First-principles data

P63mc AlN(11-20) on I-42d CuInSe2(101) was studied in r²SCAN+rVV10, where its W<sub>sep</sub> equals 0.742 J/m2, its shortest nearest-neighbour distance across the interface equals 2.21 angstrom and its interface dipole equals -0.410 eV.

Within r²SCAN+rVV10 with HSE06 band edges, R-3m Bi2GeTe4(0001) on Pm-3m SrTiO3(110) is found to have a valence band offset (Bi<sub>2</sub>GeTe<sub>4</sub> relative to SrTiO<sub>3</sub>) of 1.99 eV.

Within DFT-HSE06, ZrNa<sub>2</sub>SeO<sub>6</sub> [R-3] is found to have a mean atomic volume of 11.0 Å³/atom.

In<sub>4</sub>AuAg<sub>3</sub>Ba<sub>2</sub> [P-4m2] was studied in DFT-r2SCAN, where its abs. cross section per particle volume (small sphere in water, 400–700 nm) equals 31 μm²/μm³ and its abs. cross section per particle volume (small sphere in water, 700–1350 nm) equals 4.5 μm²/μm³.

Within DFT-r2SCAN, PdCoBaSb<sub>2</sub> [P4/nmm] is found to have a barium 5d density of states at the Fermi energy per eV per barium atom of 0.32, a cobalt 3d density of states at the Fermi energy per eV per cobalt atom of 0.57, a palladium 4d density of states at the Fermi energy per eV per palladium atom of 0.26, an antimony 5s density of states at the Fermi energy per eV per antimony atom of 0.040 and an antimony 5p density of states at the Fermi energy per eV per antimony atom of 0.40.

Within DFT-r2SCAN, Ti4GeSi3 [P21/m] is found to have a λ⟨ω²⟩ (r2SCAN) of 128 meV² and an Allen-Dynes logarithmic average frequency ω<sub>ln</sub> calculated with the r2SCAN functional of 28.1 meV.

The (2 0 -1) face of Co<sub>2</sub>Mg<sub>3</sub>Dy<sub>4</sub> [P2/m] was studied in DFT-r2SCAN, where its specific surface energy equals 0.92 J/m2.

Al<sub>2</sub>SnO<sub>7</sub>B<sub>2</sub> [R32] was studied in DFT-r2SCAN, where its main component V<sub>zz</sub> of the EFG tensor at B equals 2.68 ×10²¹ V/m², its η of the EFG at B equals 0.00, its B quadrupolar coupling magnitude equals 2.63 MHz and its highest pure quadrupole resonance frequency of boron equals 1.32 MHz.

IrMgSrGe<sub>2</sub> [I-4m2] was studied in DFT-r2SCAN, where its wavelength of the dip in reflectivity equals 670 nm and its R at the reflectance dip equals 36 %.

MoW<sub>2</sub>Te<sub>6</sub> [P3m1] was studied in DFT-HSE06, where its high-frequency dielectric constant ε<sub>∞</sub> equals 13.2, its refraction index equals 3.64, its optical birefringence equals 1.522, its normal-incidence reflectivity from ε<sub>∞</sub> equals 0.324 and its electronic polarisability equals 45.8 Å³ per formula unit.

Within DFT-r2SCAN, Pd<sub>7</sub>Ni<sub>2</sub>Ca<sub>3</sub> [R-3m] (remark: metallic, and in good metals electrons carry most of the heat) is found to have a Pugh ratio (K/G) of 2.61, a longitudinal sound velocity of 4.66 km s⁻¹, a transverse elastic wave velocity v<sub>t</sub> of 2.35 km s⁻¹, a v<sub>m</sub> of 2.63 km s⁻¹, a T<sub>D</sub> of 301 K and a minimum phonon thermal conductivity of 0.77 W/m·K.

Within DFT-r2SCAN, Ti4C2S [Cmcm] is found to have a reflectance at a wavelength of 450 nm of 44 %, a reflectance at a wavelength of 550 nm of 48 %, a reflectance at a wavelength of 633 nm of 52 % and a reflectance at a wavelength of 650 nm of 53 %.

Within DFT-r2SCAN, SnAuV<sub>6</sub> [Amm2] is found to have an avg. Bader vol. (V) of 12.5 Å³, an avg. Bader vol. (Au) of 23.5 Å³ and an avg. Bader vol. (Sn) of 23.1 Å³.

TiPu<sub>3</sub>Rb<sub>2</sub>O<sub>12</sub> [R-3] was studied in r²SCAN+U, where its main component V<sub>zz</sub> of the EFG tensor at Rb equals 0.16 ×10²¹ V/m², its η of the EFG at Rb equals 0.00, its Rb quadrupolar coupling magnitude equals 0.517 MHz, its highest pure quadrupole resonance frequency of rubidium equals 0.258 MHz, its main component V<sub>zz</sub> of the EFG tensor at Ti equals 0.77 ×10²¹ V/m² and its η of the EFG at Ti equals 0.00.

Within DFT-r2SCAN, Zr2CrZn [P4/mmm] is found to have a magnetization of 0.27 T and a spin polarization ratio at the Fermi level of -46 %.

Within DFT-PBEsol, AlCu<sub>5</sub> [Cmmm] (with the lattice vectors of Ni<sub>5</sub>Al) is found to have a lowest Γ-point phonon frequency excluding acoustic modes (imaginary reported as negative) of 183.9 cm-1.

Within DFT-r2SCAN, MoW<sub>14</sub>Nb [Cmmm] is found to have a plasma frequency ω<sub>p</sub> of 6.89 eV, a Fermi velocity v<sub>F</sub> (rms) of 9.07 ×10⁵ m/s, a ρ<sub>0λ</sub> product of 10.0 ×10⁻¹⁶ Ω m², a minimum plasma frequency of 6.83 eV, a largest principal value of ω<sub>p</sub> of 6.97 eV and a product of bulk resistivity and mean free path (ρ<sub>0λ</sub>) along the optimal axis of 9.77 ×10⁻¹⁶ Ω m².

Within DFT-r2SCAN, SrYPd6B [F-43m] is found to have a ρ<sub>calc</sub> of 9.23 g cm⁻³, a decomposition energy (negative if stable) of -1 meV per atom, a cohesive energy of 4.80 eV atom⁻¹ and a DOS(E<sub>F</sub>) of 0.31 per eV per atom.

Sn<sub>2</sub>ZnMgAs<sub>4</sub> [I-4] was studied in r²SCAN + spin-orbit coupling (remark: The undoped crystal's own electrons and holes change the coefficient by 10 μV/K or more up to 10¹⁹ per cm³ at 900 K, and the second set's often at heavier doping and lower temperature too. Those values hang on the gap, and on giving electrons and holes the same relaxation time. r2SCAN usually makes a gap too narrow. HSE06 gives these bands a gap of 0.93 eV), where its S<sub>a</sub> (undoped, 300 K) equals -752 μV K⁻¹, its S<sub>a</sub> (undoped, 600 K) equals -358 μV K⁻¹, its S<sub>a</sub> (undoped, 900 K) equals -234 μV K⁻¹, its undoped c-axis Seebeck coefficient at 300 K equals -742 μV K⁻¹, its undoped c-axis Seebeck coefficient at 600 K equals -349 μV K⁻¹ and its undoped c-axis Seebeck coefficient at 900 K equals -217 μV K⁻¹.

Rh<sub>5</sub>NbGe [P4/mmm] was studied in DFT-r2SCAN, where its Fermi-level density of states equals 0.57 per eV per atom.

Within DFT-r2SCAN, CuLi<sub>2</sub>F<sub>4</sub> [P4<sub>1</sub>22] is found to have a formation energy from the elements of -2.59 eV atom⁻¹.

Within DFT-r2SCAN, the 119Sn Mössbauer spectrum of Ba2Sc2Sn2O [I4/mmm] is found to have a Sn isomer shift relative to CaSnO<sub>3</sub> or SnO<sub>2</sub> of 1.86 mm/s, a nuclear quadrupole splitting of Sn of -0.10 mm/s, a main component V<sub>zz</sub> of the EFG tensor at Sn of 1.17 ×10²¹ V/m² and a η of the EFG at Sn of 0.00.

Within PET-OMat-S (machine-learned potential), ZrSi<sub>2</sub>C<sub>3</sub> [Imm2] is found to have a mean atomic volume of 12.3 Å³/atom.

SnInAuAg<sub>3</sub> [P3m1] was studied in DFT-r2SCAN, where its mean atomic volume equals 19.6 Å³/atom.

In<sub>4</sub>Ag<sub>2</sub>Ba [Cmmm] was studied in DFT-r2SCAN, where its width of the photon-energy range with hyperbolic dispersion equals 0.00 eV and its absorptive part ε<sub>2</sub> of the interband dielectric function averaged from 800 to 2500 nm equals 45.

Within DFT-r2SCAN, AlAuAgPd [P4mm] is found to have an abs. cross section per particle volume (small sphere in water, 400–700 nm) of 28 μm²/μm³ and an abs. cross section per particle volume (small sphere in water, 700–1350 nm) of 2.3 μm²/μm³.

C26H22CuN8O12 [P-1] was studied in r²SCAN+rVV10, where its formation energy from the elements equals -0.34 eV atom⁻¹.

Within DFT-HSE06, the copper interstitial in w-BN [P6<sub>3</sub>mc] is found to have a (+1/0) defect level above the top of the valence band of 4.85 eV, a donor ionization energy (+1/0) of 1.68 eV, a (−2/−3) defect level above the top of the valence band of 5.79 eV and a (−2/−3) defect level below the bottom of the conduction band of 0.74 eV.

Mo<sub>4</sub>ZrZn<sub>2</sub>N<sub>8</sub> [P2/c] was studied in DFT-HSE06, where its calculated band gap E<sub>g</sub> equals 1.00 eV.

amorphous Ge36As20Se25Te19 was studied in r²SCAN+rVV10 (remark: a learned potential made the glass), where its harmonic specific heat at 500 K equals 0.288 J g⁻¹ K⁻¹ and its harmonic specific heat at 600 K equals 0.289 J g⁻¹ K⁻¹.

Within r²SCAN+rVV10, Os(0001) on a baddeleyite-structured ZrO<sub>2</sub>(111) substrate (remark: this method failed a lab check: a work of adhesion's change between two substrates) is found to have a W<sub>sep</sub> of 1.57 J/m2, an interfacial work of adhesion (bounded above by 2γ of the metal) of 1.57 J/m2 and a contact angle of 125 °.

Al<sub>3</sub>GaN<sub>2</sub>P<sub>2</sub> [Pm] (+4.5% [001] uniaxial strain) was studied in MACE-MPA-0 (machine-learned potential), where its mean atomic volume equals 15.3 Å³/atom.